Calculated properties

compound & space group & system & functional & remark & result \\
\hline
AgY$_{4}$Te & Pnma, #62 & - & HSE06 & - & calculated band gap E$_{g}$ 0.00 eV \\
CaInPuBr6 & P-31c & - & r2SCAN+rVV10 shifted to the HSE06 gap & - & calculated absorption onset energy minus bandgap 0.22 eV; energy at which direct absorption first reaches 10 per micrometre 4.92 eV; direct contribution to the absorption coefficient at 589 nm 0.00 per μm; ideal solar cell efficiency η (thickness L = 0.5 μm, direct absorption) 5.0 % \\
NaNb13O33 & C2/m & - & r2SCAN & - & ΔH$_{f}$ -2.87 eV atom⁻¹ \\
Ir$_{6}$RuLa$_{12}$ & R-3, #148 & - & r2SCAN & - & Drude plasma frequency 1.83 eV; square root of the mean-square Fermi velocity 2.75 ×10⁵ m/s; ρ$_{0λ}$ product 43.0 ×10⁻¹⁶ Ω m²; smallest intraband plasma frequency 1.75 eV; ω$_{p}$,max 1.99 eV; resistivity–mean free path product along the best axis 35.8 ×10⁻¹⁶ Ω m² \\
cobaltite (cobalt sulfarsenide) & - & at 300 K & r2SCAN & - & wavenumber below which vibrational modes carry 50% of the heat current 106 cm-1; wavenumber below which vibrational modes carry 90% of the heat current 209 cm-1 \\
beta-V$_{2}$O$_{5}$P & I4$_{1}$/amd, #141 & - & r2SCAN+U & not an altermagnet & spin polarisation of the current along its most favourable direction 0.00 %; maximal altermagnetic spin-splitting energy 0.00 eV; mean altermagnetic band splitting 0.000 eV \\
V$_{4}$CaO$_{8}$ & Cm, #8 & (010) face, V4CaO8 termination above V4CaO8 & r2SCAN & - & direction-averaged surface stress (tensile positive) -0.3 N/m \\
PtRbCsH$_{2}$ & R3m, #160 & vacancy on the H sublattice, site 3a at 0 0 0.83 & DD-RSH-CAM & - & trap level E$_{t}$ − E$_{v}$ (0/+) 2.13 eV; trap depth E$_{c}$ − E$_{t}$ (0/+) 2.28 eV; trap level E$_{t}$ − E$_{v}$ (-/0) 3.96 eV; trap depth E$_{c}$ − E$_{t}$ (-/0) 0.46 eV \\
Zn$_{3}$Mo$_{2}$Sc$_{4}$C$_{3}$ & C2/c, #15 & - & r2SCAN & - & electric field gradient V$_{zz}$ at Mo 6.20 ×10²¹ V/m²; Mo-site field-gradient asymmetry parameter 0.07; absolute value of the nuclear quadrupole coupling constant of molybdenum 3.30 MHz; frequency of the uppermost Mo NQR line 0.989 MHz \\
cubic perovskite TlMnCl3 & Pm-3m & - & r2SCAN+D4 & - & bulk modulus B$_{0}$ 40 GPa \\
wurtzite gallium nitride & P6$_{3}$mc, #186 & F-P pair (F$_{N}$–P$_{N}$) & r2SCAN & - & trap level E$_{t}$ − E$_{v}$ (0/2+) 1.69 eV \\
Al$_{2}$Os$_{2}$RuGe$_{3}$ & P-4n2, #118 & - & HSE06 & - & calculated E$_{g}$^dir 1.08 eV \\
melt-quenched amorphous Si24.3La9.7B6.5O32.7N26.8 & - & - & r2SCAN+rVV10 & a learned potential made the glass & longitudinal sound speed c$_{L}$ 6.05 km s⁻¹; transverse sound velocity v$_{t}$ 3.26 km s⁻¹ \\
GaCuSr$_{2}$O$_{3}$S & P4/nmm, #129 & N-on-O substitution, site 4f at 0.75 0.25 0.29, in the growth that favours it most & r2SCAN with HSE06 band edges & further charges may be stable & defect formation energy at mid-gap 2.98 eV \\
HgInSI & P3m1 & - & r2SCAN+rVV10 & - & m$_{e}$* (∥ ab) 0.18 m0; electron mass parallel to the c-axis 0.16 m0 \\
UAuKSe$_{3}$ & Cmcm, #63 & - & HSE06 & - & calculated E$_{g}$^dir 1.94 eV \\